DFT results

* Ta-W-Mo compound Ta₃W₃Mo₂ (Immm), -1.2% [001] uniaxial strain: DFT-PBEsol average volume per atom 16 Å³ per atom
* In6Al2P3As5 (R3m): DFT-PBEsol average volume per atom 26 Å³ per atom
* VB₂O₄ (P2₁/c): r²SCAN+U average volume per atom 9 Å³ per atom
* BSb (F4̄3m): HSE06+D3 average volume per atom 17 Å³ per atom
* VOF₂ (Pmma): r²SCAN+U+rVV10 average volume per atom 13 Å³ per atom
* Y₃Sb₂Te (Immm): r²SCAN+rVV10 average volume per atom 29 Å³ per atom
* K₂TiTeS₂ (Cmcm): r²SCAN+rVV10 average volume per atom 28 Å³ per atom
* barium manganese selenide BaMnSe₂ (Pnma): DFT (r2SCAN) average volume per atom 29 Å³ per atom